First-principles data

crystal	symmetry	method	electrons' onset of fast impact ionisation by G0W0 [eV]	holes' onset of fast impact ionisation by G0W0 [eV]	lifetime of electrons 15 eV above the conduction bottom by G0W0 [fs]	calculated band gap by G0W0, as the ionisation rates use it [eV]
Cd₂Sb₂AsI	C2/c, monoclinic	G0W0 from r²SCAN	4.68	3.7	0.51	1.15